- KLiCoO2 (space group C2/m): r²SCAN magnetic moment 0.00 μB/formula unit
- orthorhombic AgAsCl6Cs2 (space group Amm2, orthorhombic): r²SCAN+rVV10 magnetic moment 0.00 μB per formula unit
- monoclinic Li4O6SiTi (space group Cm, monoclinic): r²SCAN total magnetic moment 0.00 μB per formula unit
- cubic Al2CoSe4 (space group Fd-3m, cubic): r²SCAN+rVV10 total magnetization per formula unit 0.00 μ_B
- cubic Br6CrCs2In (space group Fm-3m, cubic): PBEsol (remark: not the ground state) magnetic moment 3.0 μB per formula unit
- rhombohedral BaC6Ga2Mg (space group R3m, rhombohedral): r²SCAN total magnetization 0.00 μB per formula unit
- Fe3Co3Pt4 (space group P3m1): vdW-DF2 (remark: another spin order may be lower) net moment 13.71 μB/formula unit
- rhombohedral Ga2Ti3V3 (space group R32, rhombohedral): r²SCAN total magnetic moment 0.00 μB/formula unit
- Sr3GaP3 (space group Cmce): r²SCAN+rVV10 total magnetic moment 0.00 μB/formula unit
- monoclinic Br7Mn2W (space group C2/m, monoclinic): r²SCAN+U+rVV10 magnetic moment 13.0 μB/formula unit
- alpha-thorium dicarbide: r²SCAN+rVV10 total magnetic moment 0.00 μB/formula unit
- hexagonal Al2CGa (space group P6_3/mmc, hexagonal): r²SCAN total magnetic moment 0.00 μB per formula unit
- ScTi2N2 (space group C2/m): r²SCAN total magnetic moment per formula unit 0.00 μB
- trigonal Pt2Se5TeV (space group P3m1, trigonal): r²SCAN+SOC (remark: another spin order may be lower) net moment 1.40 μB/formula unit
- cubic Cl6Cs2InY (space group Fm-3m, cubic): r²SCAN+rVV10 magnetic moment 0.00 μB/formula unit
- orthorhombic Ba2NiO6Tl2 (space group Aea2, orthorhombic): PBE+U total spin moment per formula unit 0.00 μB
- tetragonal Al2Cr2FeMn (space group P4mm, tetragonal): r²SCAN total spin moment per formula unit 6.4 μB
- inverse spinel MgGa2O4 (space group Imma): r²SCAN magnetic moment per formula unit 0.00 μB
- orthorhombic Cu2O11Si5 (space group P222_1, orthorhombic): r²SCAN+U+rVV10 magnetic moment per formula unit 0.00 μB
- 1201-type CuO5Sr2Tl: r²SCAN net moment 0.12 μB/formula unit
- cubic MgO6Pb2Te: r²SCAN total magnetization 0.00 μB per formula unit
- trigonal ReSeTe (space group P-3m1, trigonal): HSE03 (remark: another spin order may be lower) magnetic moment per formula unit 1.00 μB
- rhombohedral BiSbSiZn (space group R3m, rhombohedral): r²SCAN+rVV10 net magnetic moment 0.00 μB/formula unit
- MnPa2O6 (space group P42/mnm): r²SCAN+U net moment 0.00 μB/formula unit